HSE06 gives TiPtRu2 (space group P4/mmm) a bulk modulus of 283 GPa.
HSE06 + spin-orbit coupling gives holes in Li5SbO5 (space group C2/m) a Seebeck coefficient at 600 K (doping 1e+18 per cm³) of 794 μV/K, a Seebeck coefficient at 600 K (doping 1e+19 per cm³) of 596 μV/K, a Seebeck coefficient at 600 K (doping 1e+20 per cm³) of 400 μV/K and a Seebeck coefficient at 600 K (doping 1e+21 per cm³) of 218 μV/K.
r2SCAN predicts that Ti3ZnN (space group Cmcm) has a mean phonon frequency (Ti) of 249 cm-1, a mean phonon frequency (Zn) of 167 cm-1 and a mean phonon frequency (N) of 531 cm-1.
r2SCAN gives LiTl2VO4 (space group Cmc2_1) a hole mass (along a) of 0.93 m_e, a hole mass (along c) of 4.5 m_e and a hole mass (along b) of 33 m_e.
PBEsol predicts that LaCuAuAg (space group R3m) has a formation energy of -0.33 eV per atom.
r2SCAN gives the (001) surface of PrY3S6 (space group P21/m) (ending in S over YS, from the bulk band edges) (remark: 4f levels left out) a surface electron affinity of 3.83 eV.
PET-OMat-S (machine-learned potential) gives germanium (space group P4_32_12) (sheared by +1.12% between the [110] and [001] axes) an energy relative to the unstrained cell of 0.340 meV/atom and a shear stress of 0.448 GPa.
SevenNet-l3i5 (machine-learned potential) predicts that Mn4CP (space group I422) has a formation energy of -0.11 eV per atom.